DFT results

Task: estimate the r2SCAN result for GdPdP (P63/mmc) (remark: without LO-TO splitting).
Answer: top optical phonon 307 cm⁻¹

Task: estimate the r²SCAN+U result for trigonal Na2BaCoV2O8 (P-3, no. 147) (remark: without LO-TO splitting).
Answer: top optical phonon 905 cm⁻¹

Q: What does PET-OMAD-S (machine-learned potential) give for tetragonal ordered Mg0.5Cd0.5PtIn (P-4m2, no. 115) (+1% equibiaxial strain in (001)) (remark: without LO-TO splitting)?
A: The top optical phonon is 239 cm⁻¹.

Q: What does r2SCAN give for trigonal Th2N2S (P-3m1, no. 164) (remark: without LO-TO splitting)?
A: The top optical phonon is 503 cm⁻¹.

Q: What does r²SCAN+rVV10 give for Sc3SbTe3 (I4132) (remark: without LO-TO splitting)?
A: The top optical phonon is 235 cm⁻¹.

Q: What does HSE06 give for VZn5 (P2/m) (on the lattice of ZrZn5) (remark: without LO-TO splitting)?
A: The top optical phonon is 205 cm⁻¹.

Task: estimate the r2SCAN result for tetragonal TiSnO4 (I41/amd, no. 141) (using the HfSnO4 cell parameters) (remark: doubtful: two programs disagree under PBEsol; without LO-TO splitting).
Answer: top optical phonon 826 cm⁻¹

Q: What does PBEsol give for Hf4Ni3Zn (P4/mmm) (remark: without LO-TO splitting)?
A: The top optical phonon is 178 cm⁻¹.